BeCaNF (I212121) by r²SCANh -> total magnetic moment per atom 0.00 Bohr magnetons per atom